Sn6Ge7C3 (space group Pm)
functional: GGA-PBEsol
volume of the unit cell: 381.9 Å³
number of formula units Z: 1
volume per atom: 23.87 Å³

ZrGe2O6 (space group P-31m)
functional: r²SCAN+rVV10
cell volume V: 93.51 Å³
number of atoms in the cell: 9